First-principles data

Calculations on AlCdSbS [#160] with phonons at Γ and the response to a field (r2SCAN+rVV10) yield a static relative permittivity supplied to AMSET of 10.6 and an effective POP energy of 30 meV.

Calculations on CuAu-ordered InAlAs2 [P-4m2] with phonons at Γ and the response to a field (r2SCAN+rVV10) yield a static relative permittivity supplied to AMSET of 12.2 and an effective POP energy of 33 meV.